crystal & space group & system & lab value & method & remark & result \\
\hline
Bi3Ga5O12 (bismuth gallium oxide) & Ia-3d, cubic & - & - & r2SCAN & - & volume 12.3 Å³ per atom \\
hexagonal Y2O2S & P-3m1 & O vacancy & - & r²SCAN with HSE06 band edges & - & emission width at 300 K (electron capture at charge +2) 0.52 eV \\
TiMnC (titanium manganese carbide) & P-62m, hexagonal & - & - & r2SCAN & - & absorption of a small sphere in water (400 to 700 nm) 6.8 μm²/μm³; absorption of a small sphere in water (700 to 1350 nm) 2.6 μm²/μm³ \\
Bi6SiTe10 & R-3m, rhombohedral & - & - & r²SCAN+rVV10 & has imaginary modes; without LO-TO splitting & highest zone-center phonon frequency 220 cm⁻¹ \\
V2RuSi (vanadium ruthenium silicide) & Ama2, orthorhombic & spin-orbit: if heavy & - & r²SCAN with the coupling to phonons & - & Sommerfeld coefficient γ in r2SCAN, with any correction for spin-orbit coupling 7.01 mJ/(mol K²) \\
PdTeI & P42/mmc, tetragonal & - & - & PBEsol with spin–orbit coupling & - & superconducting temperature at other mu star (0.10) 0.76 K; superconducting temperature at other mu star (0.16) 0.19 K \\
PtSe2 (platinum selenide) & R-3m, rhombohedral & - & PtSe2 (1T, P-3m1): band gap 0.62 eV (film, bilayer, scanning tunneling spectroscopy) & HSE06 & - & calculated widest gap near the Fermi level 0.410 eV; calculated gap between filled and empty levels 0.410 eV \\
Sr3Pd7Si2 (strontium palladium silicide) & R-3m, rhombohedral & - & - & r2SCAN & - & volume 19.3 Å³ per atom \\
TaCo & Pnma & - & - & LDA & doubtful: it includes the strain energy of another functional's geometry & formation energy -0.29 eV per atom \\
AgIn0.35Ga0.65Te2 & I-42d & random alloy & - & r²SCAN+rVV10 & - & formation energy -0.31 eV per atom \\
Ba2UTaS6 & R-3m & - & - & r²SCAN+rVV10 & - & nearest neighbours (Ta–S) 2.42 Å; nearest neighbours (U–S) 2.58 Å; nearest neighbours (Ba–S) 3.36 Å \\
LaxSc1−xVO4 (x = 0.875) & I41/amd, tetragonal & substitutionally disordered alloy & - & r2SCAN & - & mean nearest neighbour distances (La–O) 2.51 Å; mean nearest neighbour distances (Sc–O) 2.31 Å \\